Calculated properties

| compound | symmetry | case | theory | remark | transition level above valence band (+1/-1) [eV] | transition level below conduction band (+1/-1) [eV] |
|---|---|---|---|---|---|---|
| ordered Mg0.5Cd0.5Te | I-42d, no. 122 | Li_Mg center | DD-RSH-CAM | further charges may be stable | 0.55 | 2.43 |
| ordered Cd0.5Zn0.5Se | Cm, no. 8 | Li_Zn center, 2a position with (x, y, z) = (0.75, 0, 0.24) | DD-RSH-CAM | further charges may be stable | 0.25 | 2.15 |